HSE06 gives BaPb2V6O18 (C2) (remark: without LO-TO splitting) a top optical phonon of 1022 cm⁻¹.

PBEsol + spin-orbit coupling predicts that tetragonal hafnium copper germanide (HfCuGe) (I4/mmm, tetragonal) has a phonon energy below which half of the resistivity at 77 K lies of 14 meV.

r²SCAN+rVV10 shifted to the HSE06 gap predicts that monoclinic indium chloride (InCl<sub>4</sub>) (C2/m, monoclinic) has a refractive index at 589 nm (nearly perpendicular to the ab plane) of 1.67, a refractive index at 589 nm (along b) of 1.68 and a refractive index at 589 nm (at 8° from a) of 1.77.

r2SCAN predicts that BaCuAuGe2 (I-4m2) has a colour CIELAB (L*) of 72, a colour CIELAB (a*) of 2, a colour CIELAB (b*) of -3 and a colour CIELAB (C*) of 3.

r²SCAN+U gives trigonal NiSbAsO<sub>6</sub> (P-31c, trigonal) (at T = 300 K) a lattice thermal conductivity within one 100 nm grain (a) of 8.8 W/(m K), a lattice thermal conductivity within one 100 nm grain (b) of 8.8 W/(m K) and a lattice thermal conductivity within one 100 nm grain (c) of 5.3 W/(m K).

r2SCAN gives tetragonal rhodium gold germanide (Rh<sub>2</sub>AuGe) (P4/mmm, tetragonal) (at the lattice parameters of Rh<sub>2</sub>CuGe) (remark: without LO-TO splitting) a top optical phonon of 306 cm⁻¹.

r²SCAN+rVV10 gives C10H10Br4MnN2 (C2/c) an elastic constant (C44) of 3.3 GPa, an elastic constant (C55) of 22.1 GPa, an elastic constant (C66) of 4.8 GPa, an elastic constant (C15) of 13.5 GPa, an elastic constant (C25) of 1.6 GPa and an elastic constant (C35) of 15.5 GPa.

vdW-DF3-opt2 gives MgTi2Ir3 (P4/mmm) an energy of formation of -0.79 eV per atom.

r²SCAN+rVV10 gives monoclinic C<sub>10</sub>H<sub>10</sub>Br<sub>4</sub> (P2<sub>1</sub>/c, monoclinic) an energy above hull of 103 meV/atom, a cohesive energy of 4.50 eV/atom and a density of 2.54 g/cm³.

r²SCAN+rVV10 predicts that monoclinic C<sub>21</sub>H<sub>14</sub>O<sub>2</sub>S (P2<sub>1</sub>, monoclinic) has a mean Bader basin volume (C) of 10.5 Å³, a mean Bader basin volume (H) of 6.5 Å³, a mean Bader basin volume (O) of 17.9 Å³ and a mean Bader basin volume (S) of 24.6 Å³.

MACE-MPA-0 (machine-learned potential) predicts that a neutral Zr vacancy defect in monoclinic ZrTi<sub>2</sub>Al<sub>5</sub> intermetallic (C2/m, monoclinic) (32-atom cell, chemical potentials of the pure elements) has a defect formation energy of 2.80 eV.

r²SCAN+rVV10 predicts that SrSnOSe (Pnma) has a hydrostatic bulk modulus of 19.7 GPa.

r²SCAN+rVV10 gives cubic silver titanium telluride (AgTi<sub>4</sub>Te<sub>8</sub>) (F-43m, cubic) a volume of 28.1 Å³ per atom.

PBEsol predicts that tetragonal Ti<sub>3</sub>MoCuNi intermetallic (I4/mmm, tetragonal) ((110) plane strained biaxially by +2%) (remark: without LO-TO splitting) has a top optical phonon of 278 cm⁻¹.

r2SCAN predicts that orthorhombic tantalum chromium iron carbide (Ta<sub>6</sub>Cr<sub>3</sub>Fe<sub>3</sub>C<sub>2</sub>) (Imm2, orthorhombic) has an electrons per atom (filled shells, C 2p) of 3.3 and a band centre from the Fermi level (filled shells, C 2p) of -4.67 eV.

r2SCAN predicts that tetragonal Mg<sub>4</sub>HfAu<sub>5</sub> intermetallic (P4/mmm, tetragonal) has a states at Fermi level with spin-orbit coupling of 0.35 per eV per atom.

r²SCAN+rVV10 gives Fm-3m Ba2MgWO6(110) on I-42d CuInSe2(110) a work of separation of 0.604 J/m², a shortest distance across of 2.01 Å and an interface dipole of -0.995 eV.

r²SCAN+rVV10 gives glassy As<sub>24</sub>Ge<sub>25</sub>Te<sub>51</sub> (remark: a learned potential made the glass; its conductivities tend to be high) a Cahill-Pohl minimum thermal conductivity at 300 K of 0.27 W/(m K), a Cahill-Pohl minimum thermal conductivity at high temperature of 0.28 W/(m K), a longitudinal speed of sound of 2.40 km/s and a transverse speed of sound of 1.30 km/s.

PBEsol gives monoclinic potassium tin magnesium telluride (K<sub>2</sub>SnMg<sub>2</sub>Te<sub>4</sub>) (C2/m, monoclinic) (remark: doubtful) a hole mass (harmonic mean over directions) of 0.542 m_e.

r2SCAN predicts that monoclinic barium tin germanide (Ba<sub>3</sub>Sn<sub>4</sub>Ge<sub>2</sub>) (C2/m, monoclinic) has a nearest neighbours (Sn–Ge) of 2.76 Å and a nearest neighbours (Ba–Ge) of 3.29 Å.

r²SCAN+rVV10 predicts that glassy ZrO<sub>2</sub>-MgO (31 mol% MgO, balance ZrO<sub>2</sub>) (remark: a learned potential made the glass) has a harmonic heat capacity (100 K) of 0.189 J/(g K), a harmonic heat capacity (150 K) of 0.309 J/(g K), a harmonic heat capacity (200 K) of 0.402 J/(g K), a harmonic heat capacity (250 K) of 0.471 J/(g K), a harmonic heat capacity (300 K) of 0.520 J/(g K) and a harmonic heat capacity (400 K) of 0.581 J/(g K).

r2SCAN predicts that CaCoSi2 (P21/m) has a permittivity at 633 nm (ε1) of 3.4 and a permittivity at 633 nm (ε2) of 16.

PBEsol+DMFT at 600 K with a fixed double counting gives thiospinel CuV<sub>2</sub>S<sub>4</sub> (double counting: fixed, kelvin: 600) a magnetic ions' share of the states at the poorer edge of the gap by DMFT, taken as 0 if there is no gap or a wide band sets it of 0.00 %.

r2SCAN predicts that monoclinic lutetium molybdenum carbide (Lu<sub>2</sub>Mo<sub>2</sub>C<sub>3</sub>) (C2/m, monoclinic) has a plasma frequency of 2.78 eV, a rms Fermi velocity of 3.80 ×10⁵ m/s, a resistivity times mean free path of 26.5 ×10⁻¹⁶ Ω m², a lowest plasma frequency of 2.11 eV, a highest plasma frequency of 3.39 eV and a resistivity times mean free path along best axis of 17.4 ×10⁻¹⁶ Ω m².

r²SCAN + spin-orbit coupling predicts that MgFe2PdO6 (R3) has an orbital moments (spins along c, Pd) of -0.003 μB and an orbital moments (spins along a, Pd) of 0.004 μB.

r2SCAN gives Sr2LaF8 (Immm) a mean phonon frequency (Sr) of 138 cm-1, a mean phonon frequency (La) of 120 cm-1 and a mean phonon frequency (F) of 242 cm-1.

HSE06 predicts that O on N's site in YSc5N6 (C2/m) (site 4i at 0.26 0 0.74) (remark: further charges may be stable) has a transition level above valence band (+1/0) of 0.95 eV and a transition level below conduction band (+1/0) of 0.00 eV.

r²SCAN+rVV10 predicts that tetragonal Sn<sub>5</sub>SbTe<sub>4</sub> (I4/m, tetragonal) has a unscreened plasma energy of free electrons of 3.94 eV, a least unscreened plasma energy over polarisations of 3.65 eV, a lowest plasmon of 14.82 eV, a plasmonic quality −ε1/ε2 at 633 nm of 0.76, a sunlight absorbed by an opaque piece of 30 % and a daylight through a 10 nm film of 13 %.

r2SCAN gives Nb5Si3 (I4/mcm) (at 600 K) (remark: metallic, and in good metals electrons carry most of the heat; by r2SCAN, their part is 29 W/(m K) at 300 K; the lattice part leaves out scattering by electrons, so may be too high) a lattice thermal conductivity (a) of 6.3 W/(m K), a lattice thermal conductivity (b) of 6.3 W/(m K) and a lattice thermal conductivity (c) of 5.9 W/(m K).

HSE06 predicts that orthorhombic cadmium lead telluride (CdPb<sub>3</sub>Te<sub>4</sub>) (Pmm2, orthorhombic) has a volume of 33.7 Å³ per atom.

evGW0@r²SCAN gives rhombohedral scandium gallium aluminum nitride (ScGa<sub>2</sub>Al<sub>2</sub>N<sub>5</sub>) (R3m, rhombohedral) ((0001) plane strained biaxially by -0.5%) a computed band gap of 3.98 eV.

r²SCAN+rVV10 gives a (11-1)-oriented surface of monoclinic C<sub>2</sub>H<sub>8</sub>Cl<sub>2</sub>CuN<sub>4</sub> (C2/c, monoclinic) (terminated by 3 N over H<sub>2</sub>N) a filled surface states above valence top of 0.26 eV, an empty surface states below conduction bottom of 0.18 eV and a tensile surface stress averaged over directions of 0.1 N/m.